First-principles data

Sr2Cu, (110) film, about 8 Å thick, with Pd for the outermost Cu by HSE06 hybrid DFT → theoretical energy band gap 0.00 eV